{"compound": "PdSn3 on a SiGe(001) substrate", "method": "DFT-r2SCAN", "interface energy [J/m²]": 0.68}
{"compound": "C49-TiSi2 on a c-BN(001) substrate", "method": "DFT-r2SCAN", "interface energy [J/m²]": 2.93}
{"compound": "copper dialuminide on a H-terminated diamond(001) substrate", "method": "DFT-r2SCAN", "interface energy [J/m²]": 1.33}
{"compound": "C49-TiSi2 on a gallium arsenide (110) substrate", "method": "DFT-r2SCAN", "interface energy [J/m²]": 1.21}